CuF2 (space group P42/mnm) / PBEsol+DMFT / maximum PM-phase persistent d-shell moment: 0.968 μ_B / max. d-shell μ_inst: 0.986 μ_B
Ti3HfCN3 (space group P4/mmm) / PBEsol+DMFT / maximum PM-phase persistent d-shell moment: 0.140 μ_B / max. d-shell μ_inst: 1.458 μ_B / quasiparticle mass enhancement factor m*/mb: 1.173
CuSiO3 (space group P21/m) / PBEsol+DMFT (remark: not the ground state) / maximum PM-phase persistent d-shell moment: 0.858 μ_B / max. d-shell μ_inst: 0.937 μ_B
Mn2P (space group P4/nmm) / PBEsol+DMFT (remark: not the ground state) / maximum PM-phase persistent d-shell moment: 1.950 μ_B / max. d-shell μ_inst: 2.641 μ_B / quasiparticle mass enhancement factor m*/mb: 3.950
MgV2S2O4 (space group C2/m) / PBEsol+DMFT / maximum PM-phase persistent d-shell moment: 0.044 μ_B / max. d-shell μ_inst: 1.545 μ_B
TiW3CN3 (space group P-6m2) / PBEsol+DMFT / maximum PM-phase persistent d-shell moment: 0.000 μ_B / max. d-shell μ_inst: 1.429 μ_B / quasiparticle mass enhancement factor m*/mb: 1.017
PbMn2Cl6 (space group P-31m) / PBEsol+DMFT / maximum PM-phase persistent d-shell moment: 4.871 μ_B / max. d-shell μ_inst: 4.883 μ_B
La3RhAl3Sn2 (space group P-62m) / PBEsol+DMFT / maximum PM-phase persistent d-shell moment: 0.032 μ_B / max. d-shell μ_inst: 1.206 μ_B / quasiparticle mass enhancement factor m*/mb: 1.014
Co7Ni5 (space group Pmm2) / PBEsol+DMFT / maximum PM-phase persistent d-shell moment: 0.914 μ_B / max. d-shell μ_inst: 1.645 μ_B / quasiparticle mass enhancement factor m*/mb: 2.269
ZrMnFeP2 (space group I-4m2), Sc dopant on a Zr site (ScZr), 1 of 5 replaced / PBEsol+DMFT / maximum PM-phase persistent d-shell moment: 0.214 μ_B / max. d-shell μ_inst: 1.815 μ_B
Sr2Cu2CoO2S2 (space group I4/mmm), (100) facet, film 3.8 angstroms in thickness / PBEsol+DMFT / maximum PM-phase persistent d-shell moment: 1.958 μ_B / max. d-shell μ_inst: 2.023 μ_B
MnPt5 (space group Cmmm) / PBEsol+DMFT / maximum PM-phase persistent d-shell moment: 3.980 μ_B / max. d-shell μ_inst: 4.082 μ_B
NbIrPb (space group F-43m) / PBEsol+DMFT / maximum PM-phase persistent d-shell moment: 0.000 μ_B / max. d-shell μ_inst: 1.714 μ_B
SnMoS4 (space group R3m) / PBEsol+DMFT / maximum PM-phase persistent d-shell moment: 0.000 μ_B / max. d-shell μ_inst: 1.758 μ_B